Computed values

Q: What does PBEsol+DMFT at 600 K, paramagnetic give for Cl3 Ti1 (C2/m, no. 12) (double counting: following, kelvin: 600)?
A: The band gap of the paramagnetic state from DMFT is 0.6 eV, the maximum single-axis long-lived local moment of the paramagnetic phase from DMFT is 1.0 μ_B and the maximum DMFT instantaneous local moment √⟨m_z²⟩ is 1.40 μ_B.

Q: What does PBEsol+DMFT at 600 K with U = 4.8 eV, paramagnetic give for Cl3 K1 V1 (P63/mmc, no. 194) (u: 4.8, double counting: following, kelvin: 600)?
A: The band gap of the paramagnetic state from DMFT is 2.2 eV, the maximum single-axis long-lived local moment of the paramagnetic phase from DMFT is 2.9 μ_B and the maximum DMFT instantaneous local moment √⟨m_z²⟩ is 3.01 μ_B.

Task: estimate the PBEsol+DMFT at 600 K, paramagnetic result for H1 O2 Ra1 V1 (P4/mmm, no. 123) (double counting: following, kelvin: 600).
Answer: band gap of the paramagnetic state from DMFT 0.0 eV, mass enhancement m*/m from DFT+DMFT 7.0, DMFT Sommerfeld coefficient C_el/T per formula unit 30.2 mJ/(mol K²), maximum single-axis long-lived local moment of the paramagnetic phase from DMFT 1.9 μ_B and maximum DMFT instantaneous local moment √⟨m_z²⟩ 2.20 μ_B

Task: estimate the PBEsol+DMFT at 600 K with a fixed double counting, paramagnetic result for LiMnAuAl (F-43m) (double counting: fixed, kelvin: 600).
Answer: band gap of the paramagnetic state from DMFT 0.0 eV, maximum single-axis long-lived local moment of the paramagnetic phase from DMFT 3.7 μ_B and maximum DMFT instantaneous local moment √⟨m_z²⟩ 3.79 μ_B

Task: estimate the PBEsol+DMFT at 600 K, paramagnetic result for YMnFeO4 (C2/m) (double counting: following, kelvin: 600).
Answer: band gap of the paramagnetic state from DMFT 3.4 eV, maximum single-axis long-lived local moment of the paramagnetic phase from DMFT 4.8 μ_B and maximum DMFT instantaneous local moment √⟨m_z²⟩ 4.79 μ_B

Task: estimate the PBEsol+DMFT at 600 K with a fixed double counting, paramagnetic result for Fe1 Mn1 Ta1 (Imma, no. 74) (double counting: fixed, kelvin: 600).
Answer: band gap of the paramagnetic state from DMFT 0.0 eV, mass enhancement m*/m from DFT+DMFT 1.8, DMFT Sommerfeld coefficient C_el/T per formula unit 17.7 mJ/(mol K²), maximum single-axis long-lived local moment of the paramagnetic phase from DMFT 0.9 μ_B and maximum DMFT instantaneous local moment √⟨m_z²⟩ 2.24 μ_B

Task: estimate the PBEsol+DMFT at 600 K with a fixed double counting, paramagnetic result for MgMnHg2 (Fm-3m) (double counting: fixed, kelvin: 600).
Answer: band gap of the paramagnetic state from DMFT 0.0 eV, maximum single-axis long-lived local moment of the paramagnetic phase from DMFT 3.6 μ_B and maximum DMFT instantaneous local moment √⟨m_z²⟩ 3.66 μ_B

Q: What does PBEsol+DMFT at 600 K with a fixed double counting, paramagnetic give for Co11 Lu2 Ni6 (R-3m, no. 166) (double counting: fixed, kelvin: 600)?
A: The band gap of the paramagnetic state from DMFT is 0.0 eV, the mass enhancement m*/m from DFT+DMFT is 2.2, the DMFT Sommerfeld coefficient C_el/T per formula unit is 316.9 mJ/(mol K²), the maximum single-axis long-lived local moment of the paramagnetic phase from DMFT is 1.0 μ_B and the maximum DMFT instantaneous local moment √⟨m_z²⟩ is 1.65 μ_B.

Task: estimate the PBEsol+DMFT at 600 K with a fixed double counting, paramagnetic result for Hf1 Mn1 Sb2 Ti4 (I4/mcm, no. 140) (double counting: fixed, kelvin: 600).
Answer: band gap of the paramagnetic state from DMFT 0.0 eV, mass enhancement m*/m from DFT+DMFT 1.4, DMFT Sommerfeld coefficient C_el/T per formula unit 28.0 mJ/(mol K²), maximum single-axis long-lived local moment of the paramagnetic phase from DMFT 0.9 μ_B and maximum DMFT instantaneous local moment √⟨m_z²⟩ 2.30 μ_B

Task: estimate the PBEsol+DMFT at 600 K with a fixed double counting, paramagnetic result for As2 Fe1 Ge1 (I-42d, no. 122) (double counting: fixed, kelvin: 600).
Answer: band gap of the paramagnetic state from DMFT 0.0 eV, maximum single-axis long-lived local moment of the paramagnetic phase from DMFT 2.5 μ_B and maximum DMFT instantaneous local moment √⟨m_z²⟩ 2.74 μ_B

Task: estimate the PBEsol+DMFT at 600 K with a fixed double counting, paramagnetic result for Sc3Co4Ge4 (Immm) (double counting: fixed, kelvin: 600).
Answer: band gap of the paramagnetic state from DMFT 0.0 eV, mass enhancement m*/m from DFT+DMFT 1.4, DMFT Sommerfeld coefficient C_el/T per formula unit 28.1 mJ/(mol K²), maximum single-axis long-lived local moment of the paramagnetic phase from DMFT 0.3 μ_B and maximum DMFT instantaneous local moment √⟨m_z²⟩ 1.45 μ_B

Q: What does PBEsol+DMFT at 600 K with a fixed double counting, paramagnetic give for Ta3Mn3C (I41md) (double counting: fixed, kelvin: 600)?
A: The band gap of the paramagnetic state from DMFT is 0.0 eV, the mass enhancement m*/m from DFT+DMFT is 2.4, the DMFT Sommerfeld coefficient C_el/T per formula unit is 68.6 mJ/(mol K²), the DMFT local moment m_loc on long timescales is 1.7 μ_B and the instantaneous local moment (DFT+DMFT) is 2.59 μ_B.